First-principles data

formula & symmetry & theory & result \\
\hline
orthorhombic LiSi2As3 & Imm2, no. 44 & HISS+SOC & volume of the conventional unit cell 253.7 Å³; number of formula units Z 2; volume per atom 21.14 Å³ \\
HfNbF6 & Fm-3m & DFT (PBEsol) & unit-cell volume 563.4 Å³; number of atoms in the cell 32; volume per atom 17.61 Å³ \\
trigonal RaOs2O6 & P-31m, no. 162 & DFT (r2SCAN) & volume of the conventional unit cell 142.5 Å³; number of atoms in the cell 9; volume per atom 15.83 Å³ \\
rhombohedral Y2Ru3Ag & R-3m, no. 166 & PET-OMat-S (machine-learned potential) & volume of the unit cell (hexagonal axes, Z = 3) 333.7 Å³ \\